r2SCAN+rVV10 gives ZrPt2S2Te4 (#156) a volume of the conventional unit cell (9 atoms) of 217.9 Å³. r2SCAN gives U2AsP (#10) a unit-cell volume of 97.92 Å³ and a number of formula units Z of 1. LDA gives Li2TaNbO6 (#148) a volume of the unit cell (hexagonal axes) of 307.4 Å³ and a number of atoms in the cell of 30. r2SCAN predicts that PtCuAs4 (P21/c) has a unit cell volume (Z = 2) of 214.7 Å³. optB88-vdW gives NiAs-type vanadium phosphide a unit cell volume (Z = 2) of 54.39 Å³. LDA gives TaSn2 (#181) a unit cell volume of 179.5 Å³, a number of formula units Z of 3 and a volume per atom of 19.94 Å³. PBEsol predicts that TaVCo2 (#11) has a unit cell volume (Z = 2) of 102.7 Å³. r2SCAN predicts that B2 MgY has a volume of the conventional unit cell (2 atoms) of 55.51 Å³. r2SCAN+U predicts that Li2FeF4 (#141) has a unit-cell volume of 280.6 Å³ and a number of formula units Z of 4. r2SCAN-L gives MgScZn2 (#225) a unit-cell volume (16 atoms) of 278.6 Å³. r2SCAN gives La2Pd5Ge2 (#123) a cell volume (Z = 1) of 172.3 Å³. PET-OMat-S (machine-learned potential) predicts that HfNbVWO8 (#47) has a cell volume V (Z = 1) of 145.7 Å³.